First-principles data

Y₄CBi₂ (I4/mmm) was studied in r2SCAN+rVV10, where its mean interband contribution to Im ε between 800 and 2500 nm equals 19.3, its spectrally averaged (700–1350 nm) volume-normalised absorption of a small nanosphere in water equals 11.9 μm² per μm³ and its spectrally averaged (400–700 nm) volume-normalised absorption of a small nanosphere in water equals 11.9 μm² per μm³.